Simulation summary

KBiSSe (space group Cm) by DFT-PBEsol -> unit cell volume 899.0 Å³, number of formula units Z 8, volume per atom 28.09 Å³
LiAgHgSiSe3Te (space group P1) by DFT-PBEsol -> volume of the unit cell 204.1 Å³, number of formula units Z 1, volume per atom 25.52 Å³
fluorite-type AuIn2 by DFT-PBEsol -> unit-cell volume 278.9 Å³, number of formula units Z 4, volume per atom 23.24 Å³
Ru (space group Fm-3m) by GFN1-xTB (tight binding) -> unit cell volume 56.19 Å³, number of atoms in the cell 4
normal spinel Mg2TiO4 (space group Fd-3m) by DFT (LDA) -> volume of the conventional unit cell (56 atoms) 570.5 Å³
LaInZnTe2Se (space group Pm) by DFT-PBEsol -> cell volume V (12 atoms) 385.3 Å³, volume per atom 32.11 Å³
Mg2PdZn (space group P4/mmm) by DFT-PBEsol -> unit cell volume 65.23 Å³, number of atoms in the cell 4
PbCuBr3 (space group Cmcm) by r2SCAN+rVV10 -> cell volume V 541.0 Å³, number of atoms in the cell 20
CsHg2Cl3 (space group P4/mmm) by hybrid DFT (HSE06) -> unit cell volume (Z = 1) 222.8 Å³, volume per atom 37.13 Å³
hcp platinum (space group P63/mmc) by PET-OMat-S (machine-learned potential) -> cell volume V (2 atoms) 31.46 Å³
Ti (space group Fm-3m) by SevenNet-l3i5 (machine-learned potential) -> conventional cell volume (4 atoms) 69.32 Å³
Cu2Mn2O7 (space group Fdd2) by r2SCAN+U -> unit cell volume (Z = 8) 1031 Å³, volume per atom 11.72 Å³
WRu2Cu (space group Ama2) by hybrid DFT (HSE06) -> volume of the unit cell (16 atoms) 215.5 Å³, volume per atom 13.47 Å³
Mg4Hf3ZrCu3AgIn4 (space group R3m) by DFT-PBEsol -> volume of the conventional unit cell (hexagonal axes, 48 atoms) 899.0 Å³, volume per atom 18.73 Å³
Ru2CoNiAl4 (space group R-3m) by revTPSS -> cell volume (hexagonal axes, 24 atoms) 296.7 Å³
NaMn4FeW2O12 (space group P1) by r2SCAN+U -> unit-cell volume (60 atoms) 685.2 Å³